Computed values

| Crystal | Symmetry | experimental value | Method | Bulk modulus [GPa] |
|---|---|---|---|---|
| cubic CaCu<sub>3</sub>Ge<sub>4</sub>O<sub>12</sub> | #204 | - | r2SCAN | 235 |
| aragonite-type SrCO<sub>3</sub> | - | bulk modulus = 59 GPa (strontianite (aragonite type), single crystal, 298 K, adiabatic, aggregate from single-crystal stiffnesses, Brillouin spectroscopy) | r2SCAN+D4 | 67 |